Calculated properties

DFT (r2SCAN) gives Th3AsN3 (R3m) a conventional cell volume (hexagonal axes, Z = 3) of 411.2 Å³.

DFT-PBEsol gives Hf2TiMo9 (Immm) a conventional cell volume of 384.2 Å³ and a number of formula units Z of 2.

r2SCAN+U predicts that FeAlW2O8 (P-1) has a conventional cell volume of 249.8 Å³ and a number of atoms in the cell of 24.

MACE-MPA-0 (a learned potential that was trained on PBE), at its own relaxed structure and not DFT's predicts that MoPt2-type VPt2 (Immm) has a conventional cell volume (Z = 2) of 88.20 Å³ and a volume per atom of 14.70 Å³.

DFT (LDA) gives ordered Cs0.5Na0.5Mg0.5Cd0.5Bi (Pmm2) a conventional cell volume (6 atoms) of 202.6 Å³.

r2SCAN+D3(BJ)-ATM predicts that Na2PdO3 (C2/m) has a conventional cell volume (Z = 4) of 261.6 Å³.

PET-MAD-S 1.6 (machine-learned potential) gives CdIn2SiO6 (R-3) a conventional cell volume (hexagonal axes) of 341.6 Å³, a number of formula units Z of 3 and a volume per atom of 11.39 Å³.

DFT (LDA) predicts that Mg6AlSn (Amm2) has a conventional cell volume of 343.5 Å³ and a number of atoms in the cell of 16.

MACE-MPA-0 (machine-learned potential) gives Ba2Ti3Se8 (C2/m) a conventional cell volume (Z = 2) of 748.7 Å³ and a volume per atom of 28.79 Å³.

PW91 predicts that HfZrO4 (P-4m2) has a conventional cell volume (6 atoms) of 68.30 Å³.

r2SCAN+U gives Cr2TiO6 (P42/mnm) a conventional cell volume of 176.8 Å³ and a number of formula units Z of 2.

DFT (LDA) predicts that MgSiP2 (Cm) has a conventional cell volume of 330.5 Å³, a number of atoms in the cell of 16 and a volume per atom of 20.66 Å³.

DFT (r2SCAN) predicts that Ni5AuSn6 (R-3) has a conventional cell volume (hexagonal axes, 36 atoms) of 644.0 Å³.

r2SCAN+rVV10 predicts that α-Al2O3 (R-3c) has a conventional cell volume (hexagonal axes, Z = 6) of 253.8 Å³.

hybrid DFT (HSE06) predicts that matlockite-type SrClF (P4/nmm) has a conventional cell volume (Z = 2) of 120.1 Å³.

DFT (r2SCAN) gives Y6Cu2Au (Immm) a conventional cell volume (Z = 4) of 914.8 Å³ and a volume per atom of 25.41 Å³.

PET-MAD-S 1.6 (machine-learned potential) gives WSO2 (Cmmm) a conventional cell volume (Z = 6) of 436.3 Å³.

DFT (r2SCAN) predicts that ordered BaHf0.5Ti0.5O3 (Fm-3m) has a conventional cell volume (40 atoms) of 544.0 Å³ and a volume per atom of 13.60 Å³.

r2SCAN+rVV10 gives SnNi4S4 (I-42m) a conventional cell volume (18 atoms) of 291.4 Å³.

MACE-MPA-0 (machine-learned potential) predicts that V5Ru2Fe (I4/mmm) has a conventional cell volume (16 atoms) of 209.7 Å³.

DFT (r2SCAN) predicts that La3Ru2Cu4 (C2/m) has a conventional cell volume of 373.7 Å³ and a number of formula units Z of 2.

HISS+SOC predicts that Nb10CuRh (C2/m) has a conventional cell volume of 407.0 Å³ and a number of formula units Z of 2.

DFT (r2SCAN) gives BaPtZnIn (R3m) a conventional cell volume (hexagonal axes, Z = 3) of 319.9 Å³ and a volume per atom of 26.66 Å³.

r2SCAN+rVV10 gives Tl3NdPm2Te6 (C2/m) a conventional cell volume of 853.9 Å³ and a number of formula units Z of 2.

PET-OMAD-S (machine-learned potential) predicts that Cd3Mg3S2Se4 (P3m1) has a conventional cell volume (Z = 1) of 311.4 Å³.

DFT (r2SCAN) predicts that K2PtGe (P-3m1) has a conventional cell volume of 131.0 Å³, a number of formula units Z of 1 and a volume per atom of 32.75 Å³.

DFT-PBEsol predicts that CsRbLu2O4 (P-6m2) has a conventional cell volume of 132.4 Å³ and a number of formula units Z of 1.

DFT-PBEsol predicts that Ta2VSi2Ge (Cmmm) has a conventional cell volume (12 atoms) of 178.7 Å³.

PET-OMAD-S (machine-learned potential) predicts that AlB5N3P3 (Cm) has a conventional cell volume of 223.1 Å³ and a number of formula units Z of 2.

PET-OMAD-S (machine-learned potential) predicts that Ta2NbCN2 (Amm2) has a conventional cell volume (12 atoms) of 137.7 Å³.

DFT-PBE gives ScRu3C (Pm-3m) a conventional cell volume (5 atoms) of 67.59 Å³ and a volume per atom of 13.52 Å³.

DFT-PBEsol predicts that Ca2PbO4 (Pbam) has a conventional cell volume of 192.1 Å³, a number of atoms in the cell of 14 and a volume per atom of 13.72 Å³.